DFT results

At the r2SCAN+U+rVV10 level, K3FeCl5 (I422) shows a magnetic moment of 0.00 μB per formula unit.
According to PBE+U, GeVCO5 (P31, trigonal) (remark: another spin order may be lower) has a magnetic moment of 1.00 μB per formula unit.
At the r2SCAN level, Zn12Mg17 (I-43m, cubic) shows a magnetic moment of 0.00 μB per formula unit.
According to r2SCAN+rVV10, InGa3S6 (C2/m) has a magnetic moment of 0.00 μB per formula unit.
According to PBEsol, CrRh3 (Pm-3m) (remark: other calculations of this phase find no net moment) has a magnetic moment of 1.15 μB per formula unit.
According to r2SCAN, PdYGe (Imm2, orthorhombic) has a magnetic moment of 0.00 μB per formula unit.
At the r2SCAN+U+rVV10 level, K3Mo2Cl12 (P2) shows a magnetic moment of 0.00 μB per formula unit.
At the PBEsol level, AgCs2I7 (I4/mmm, tetragonal) shows a magnetic moment of 0.00 μB per formula unit.
According to r2SCAN, ZrTi2PbO6 (R32, rhombohedral) (remark: another spin order may be lower) has a magnetic moment of 2.01 μB per formula unit.
According to r2SCAN, SnIrOsMn (F-43m, cubic) has a magnetic moment of 0.00 μB per formula unit.
At the rev-vdW-DF2 level, FePS4 (C2/m, monoclinic) (remark: other calculations of this phase find no net moment) shows a magnetic moment of 1.00 μB per formula unit.
According to r2SCAN, dirubidium manganese tetrafluoride (Rb2MnF4) (I4/mmm, tetragonal) (remark: not the ground state) has a magnetic moment of 5.00 μB per formula unit.